Fe1 O3 Ti1 [P1, #1] was studied in r2SCAN+U, where its rms atomic displacement of iron per Cartesian direction at 0 K equals 0.042 angstrom, its rms atomic displacement of titanium per Cartesian direction at 0 K equals 0.039 angstrom and its rms atomic displacement of oxygen per Cartesian direction at 0 K equals 0.054 angstrom.
Na1 Ni1 O4 Pd1 [Imma, #74] was studied in r2SCAN+U, where its magnetization equals 0.15 T.
Within PET-OMat-S (machine-learned potential), Ca2 P1 Rh3 [R-3m, #166] is found to have a lowest optical-branch frequency at the BZ center (negative for an imaginary mode) of 51.40 cm⁻¹.
Ca2CoCu3Ge4 [P-4m2] was studied in r²SCAN, where its avg. Bader charge (Ca) equals 1.40 e, its avg. Bader charge (Co) equals -0.07 e, its avg. Bader charge (Cu) equals -0.30 e and its avg. Bader charge (Ge) equals -0.46 e.
Within r2SCAN+D3(BJ), gray As (-3% strain applied along the [11-20] axis) (remark: without LO-TO splitting) is found to have a highest phonon wavenumber at q = 0 (without LO–TO splitting) of 269 cm⁻¹. In the lab, unstrained As (A7, R-3m) shows a highest zone-centre phonon of 257 cm⁻¹ (A1g mode, approximate, Raman spectroscopy).
Mo1 O5 Sr2 [I4mm, #107] was studied in AM05, where its enthalpy of formation equals -2.58 eV/atom.
Li2 Na3 O5 Sb1 [C2/m, #12] was studied in r2SCAN + spin-orbit coupling, where its energy separation of the spin-split valence bands equals 0.00 meV, its valence-band spin-splitting coefficient α equals 0.00 eV Å, its conduction-band spin splitting Δ_c equals 0.00 meV and its k-linear conduction-band spin-splitting coefficient equals 0.00 eV Å.
Al3 B1 N2 P2 [P3m1, #156] was studied in MACE-MPA-0 (machine-learned potential) (remark: without LO-TO splitting), where its highest phonon wavenumber at q = 0 (without LO–TO splitting) equals 1142 cm⁻¹.
Within r2SCAN+rVV10, I6 In5 Na1 [C2/m, #12] is found to have an energy above the ground-state hull of 57 meV atom⁻¹, an energy of cohesion of 2.55 eV/atom, a crystallographic density D_x of 4.76 g/cm3 and a formation enthalpy with spin-orbit coupling of -0.607 eV/atom.
K2CN2 [C2/m] (at 300 K) was studied in r²SCAN, where its wavenumber below which modes carry 50% of the heat in a polycrystal with 100 nm grains equals 83 cm⁻¹ and its wavenumber below which modes carry 90% of the heat in a polycrystal with 100 nm grains equals 143 cm⁻¹.
FeCl2 [C2/m] was studied in r2SCAN+U+rVV10, where its Bader volume averaged over Fe sites equals 10.7 Å3 and its Bader volume averaged over Cl sites equals 27.0 Å3.
Ba3CoScO6 [R-3c] was studied in r2SCAN+U, where its calculated E_g^dir equals 3.19 eV.
Ce1 H1 Po1 [P-6m2, #187] was studied in r²SCAN, where its ΔE to next VB (same spin) equals 0.00 eV.
Within r²SCAN, Cs2 Ge4 Mg1 [Imm2, #44] is found to have an enthalpy of formation of -0.20 eV/atom.
MoFe3Pt12 [P4/mmm] was studied in r²SCAN, where its volume per atom equals 14.8 Å3/atom.
Ba1 Co1 P2 Rh1 [I-4m2, #119] was studied in PBEsol, where its near-Fermi-level density of states (DOS, window half-width ≈ 0.2 eV) equals 0.772 states/eV per atom, its G_VRH equals 54.22 GPa, its Hill-averaged Young's modulus equals 136.8 GPa, its elastic tensor component C11 equals 178.0 GPa, its elastic tensor component C12 equals 63.21 GPa and its elastic tensor component C13 equals 64.03 GPa.
P on Ta's site in amorphous Ta2O5 (mean over sites) was studied in HSE06 (remark: this method missed its lab check; a learned potential made the glass), where its vertical trap level above the valence band edge for q = -2 → -1 equals 1.30 eV and its E_CBM − ε_vert(-2→-1) equals 3.59 eV.
CaIn6Ga [P4/mmm] was studied in r²SCAN, where its V_zz at the Ca nucleus equals -0.01 ×10²¹ V/m², its V_zz at the Ga nucleus equals -3.80 ×10²¹ V/m², its Ga-site field-gradient asymmetry parameter equals 0.00, its Ga quadrupolar coupling constant C_Q (absolute value) equals 15.7 MHz and its highest nuclear quadrupole resonance frequency of gallium equals 7.85 MHz.
Al on Ge's site next to S on Ge's site in diamond-cubic Ge [Fd-3m] was studied in r²SCAN, where its pairing energy for Al_Ge⁻ + S_Ge²⁺ → (Al_Ge–S_Ge)⁺ (positive means attraction) equals 1.14 eV.
Ba1 Cu1 F5 [Immm, #71] was studied in r²SCAN, where its static dielectric constant equals 10.3.
Dy1 Fe1 O6 Te1 [P-31c, #163] was studied in r2SCAN+U (remark: 4f levels left out), where its calculated band gap E_g equals 2.81 eV.
Within r²SCAN, Cs3 I5 Mn1 [I4/mcm, #140] is found to have a maximum atom-resolved spin moment of 4.520 μ_B.
Within r²SCAN, Ba2 Ga1 H1 O14 P4 [P-1, #2] is found to have an elastic tensor component C24 of -3.8 GPa, an elastic tensor component C25 of -13.2 GPa, an elastic tensor component C26 of 19.3 GPa, an elastic tensor component C34 of 10.4 GPa, an elastic tensor component C35 of -3.8 GPa and an elastic tensor component C36 of -0.5 GPa.
Nb(110) in contact with β-YF3-structured YF3(111) was studied in r2SCAN+rVV10 with HSE06 band edges, where its electron barrier height equals 3.41 eV.
Within HSE06, the (010) surface of Pr3AsS5Cl2 [Cc] (ending in half a plane of S over 2 Cl, As, 3 Pr, half a plane of S and 3 S, from the bulk band edges) (remark: 4f levels left out) is found to have a surface electron affinity of 3.11 eV.
As3 W2 [C2/m, #12] was studied in r2SCAN+rVV10, where its near-Fermi-level density of states (DOS, window half-width ≈ 0.4 eV) equals 0.343 states/eV per atom.
Within r2SCAN+rVV10, Cr1 S8 W3 [P-6m2, #187] (300 K) (remark: metallic, and in good metals electrons carry most of the heat; the lattice part leaves out scattering by electrons, so may be too high) is found to have a phonon thermal conductivity (κ_ph) of 110 W/m-K, a lattice thermal conductivity without isotope scattering of 140 W/m-K, a lattice thermal conductivity including grain-boundary scattering (100 nm grains) of 29 W/m-K, a lattice heat diffusivity of 56 mm²/s, a constant-volume heat capacity of 1.96 MJ/(m³ K) and a mode-heat-capacity-weighted average anharmonic linewidth as a percentage of frequency of 0.20.
HfSn3O8 [P-4m2] (-1.5% uniaxial strain along [001], other dimensions held) was studied in optB88-vdW, where its strain energy E_s equals 1.792 meV atom⁻¹ and its uniaxial tensile stress (negative in compression) equals -2.792 GPa.
Within r²SCAN, Pb4SiGe3 [P3m1] (-1.5% biaxial strain in the (10-10) plane) is found to have a lowest optical-branch frequency at the BZ center (negative for an imaginary mode) of 22.93 cm⁻¹.
Ag1 Cu1 Fe2 Se4 [I-4, #82] was studied in HSE06, where its max. atomic moment equals 3.73 μ_B and its magnetization equals 0.00 T.
Within PBEsol+DMFT, Al2 Ir3 Mn1 [P-3m1, #164] is found to have a largest persistent d-electron local moment in the paramagnet of 3.675 μ_B and a max. d-shell μ_inst of 3.820 μ_B.
Ca2Pd3AlSi4 [P-4m2] was studied in r²SCAN, where its shortest Pd–Si bond length equals 2.43 angstrom, its shortest Al–Si bond length equals 2.54 angstrom and its shortest Ca–Si bond length equals 3.11 angstrom.